CoSnCl5F (space group P1) by PET-OMat-S (machine-learned potential) -> lowest zone-center optical phonon frequency (negative if imaginary) 76.13 cm^-1
half-Heusler ZrCoAs, +2.4% biaxial strain parallel to (001), zero out-of-plane strain by HSE06 -> lowest zone-center optical phonon frequency (negative if imaginary) 200.9 cm^-1
actinium oxide (space group P-3m1), under an applied pressure of 4 GPa by PBEsol -> lowest zone-center optical phonon frequency (negative if imaginary) 84.89 cm^-1
Sc3Cu2Zn (space group P4/mmm), [110] axis strained uniaxially by +1% by LDA -> lowest zone-center optical phonon frequency (negative if imaginary) 100.3 cm^-1
Hf2ZrCr3N6 (space group P-62m) by PET-OMat-S (machine-learned potential) -> lowest zone-center optical phonon frequency (negative if imaginary) 158.3 cm^-1
BaCaSe2 (space group P6_3/mmc) by PBEsol -> lowest zone-center optical phonon frequency (negative if imaginary) 53.50 cm^-1, average high-frequency dielectric constant 5.797, static refractive index n(0) averaged over directions 2.408, extraordinary minus ordinary refractive index 0.132
LiScCu4 (space group F-43m) by PBEsol -> lowest zone-center optical phonon frequency (negative if imaginary) 112.8 cm^-1
TaPt (space group P4/mmm) by PBEsol -> lowest zone-center optical phonon frequency (negative if imaginary) 118.9 cm^-1
SrClI (space group P4/nmm), in the SrBrI lattice by r2SCAN -> lowest zone-center optical phonon frequency (negative if imaginary) 26.13 cm^-1, average high-frequency dielectric constant 3.457, static refractive index n(0) averaged over directions 1.859, extraordinary minus ordinary refractive index -0.009
Gd6TeO12 (space group R-3) by HSEsol -> lowest zone-center optical phonon frequency (negative if imaginary) 90.76 cm^-1
TiGeO4 (space group I4_1/a) by SevenNet-0 (machine-learned potential) -> lowest zone-center optical phonon frequency (negative if imaginary) 89.23 cm^-1
Ti3Ir2NiSi3 (space group P-62m) by PBEsol -> lowest zone-center optical phonon frequency (negative if imaginary) 86.13 cm^-1